## Ba2S3 (space group I41md, #109)
GGA-PBEsol results
unit cell volume: 555.9 Å³
number of atoms in the cell: 20

## Cs2Se3Th (space group C2/m, #12)
r²SCAN+rVV10 results
unit cell volume (Z = 4): 898.3 Å³

## Ag5Ir2 (space group C2/m, #12)
HSEsol+SOC results
unit cell volume: 224.5 Å³
number of formula units Z: 2

## Ti3AlC2 (space group P63/mmc)
PBE0 results
unit cell volume: 149.5 Å³
number of atoms in the cell: 12

## TiS (titanium monosulfide) (space group P4/nmm, #129)
GGA-PBE results
remark: doubtful
unit cell volume (4 atoms): 67.08 Å³

## HfPtS2Se2 (space group Pm)
rev-vdW-DF2 results
unit cell volume: 129.7 Å³
number of formula units Z: 1

## Ac3Hf2N6 (space group I4/mmm, #139)
r²SCAN results
unit cell volume (Z = 2): 376.0 Å³

## ZrSiO4 (zirconium silicate) (space group R-3m, #166)
GGA-PBEsol results
unit cell volume (hexagonal axes, Z = 3): 168.6 Å³
volume per atom: 9.365 Å³

## InAl2As3 (space group Cc)
PET-OMat-S (machine-learned potential) results
unit cell volume: 608.0 Å³
number of atoms in the cell: 24

## Bi2NiY5 (space group Pnma, #62)
r²SCAN+rVV10 results
unit cell volume: 876.8 Å³
number of formula units Z: 4

## HfMo4N5 (space group C2/m)
SevenNet-l3i5 (machine-learned potential) results
unit cell volume: 217.5 Å³
number of atoms in the cell: 20

## NiAgIn4 (space group P4/mmm)
GGA-PBEsol results
unit cell volume (Z = 1): 127.1 Å³
volume per atom: 21.18 Å³

## Y4SiPSe2 (space group P2/m)
TM results
unit cell volume: 188.8 Å³
number of formula units Z: 1
volume per atom: 23.60 Å³

## double perovskite GeLa2MgO6
r²SCAN+rVV10 results
unit cell volume (hexagonal axes): 348.6 Å³
number of atoms in the cell: 30
volume per atom: 11.62 Å³

## FeNiP (space group P-62m, #189)
HSE results
remark: doubtful
unit cell volume: 106.6 Å³
number of atoms in the cell: 9

## AsRhS (space group P213, #198)
DFT-LDA results
unit cell volume (12 atoms): 188.2 Å³
volume per atom: 15.68 Å³